At the DFT (r2SCAN) level, Al₃Cu₅Pt₄Ta₂Ti₂ (Fmm2, orthorhombic) (remark: doubtful: the cell and its end members may not have kept one structure) shows a ΔH_mix relative to TiTaPt₂Al₄ (Pmm2) and TiTaPt₂Cu₄ (Pmm2) of -18.06 meV per atom.